Simulation summary

formula	space group	method	result
Bi2HfO4Te	P4/mmm	DFT (r2SCAN)	volume of the conventional unit cell 131.0 Å³; number of formula units Z 1
SnO2	P1	rigid-ion Morse (force field)	volume of the conventional unit cell (12 atoms) 383.3 Å³; volume per atom 31.94 Å³